PBE gives tetragonal AlNa2Si in P4/nmm, tetragonal (compare: mixture) a volume per atom (PBE) of 25.06 A^3/atom and a formation energy ΔEf at the Perdew–Burke–Ernzerhof level of -0.052 eV/atom.